Computed values

Calculations on wurtzite indium phosphide with PBE+D3 yield a unit cell volume of 103.0 Å³ and a number of formula units Z of 2.
Calculations on bct Sn (I4/mmm) with r2SCAN+rVV10 yield a unit-cell volume of 53.80 Å³, a number of atoms in the cell of 2 and a volume per atom of 26.90 Å³.
With PBEsol, we obtain for ScGaN2 (R3m) a cell volume (hexagonal axes, 24 atoms) of 306.4 Å³.
With r²SCAN, we obtain for Fe3RhIr2 (Cmmm) a cell volume of 159.8 Å³, a number of formula units Z of 2 and a volume per atom of 13.32 Å³.
With PBE, we obtain for BaHo2CuO5 (Pnma) a unit-cell volume (36 atoms) of 498.2 Å³.
Calculations on PoAl2S4 (I4/m) with rVV10+SOC yield a cell volume V (Z = 2) of 347.3 Å³.
Calculations on Sc3AlGeO8 (Cm) with PBEsol yield a volume of the unit cell of 292.3 Å³, a number of formula units Z of 2 and a volume per atom of 11.24 Å³.
With r2SCAN+rVV10, we obtain for Heusler ScCu2In a unit cell volume of 254.6 Å³ and a number of formula units Z of 4.